{"formula": "tetragonal CaNiAl₆", "sg": "P4/mmm, no. 123", "xc": "DFT (r2SCAN)", "number of 3d electrons per nickel atom in filled states": 8.9, "centre of gravity of the occupied Ni 3d states with respect to the Fermi energy [eV]": -2.38, "number of 3p electrons per aluminum atom in filled states": 2.3, "centre of gravity of the occupied Al 3p states with respect to the Fermi energy [eV]": -3.23}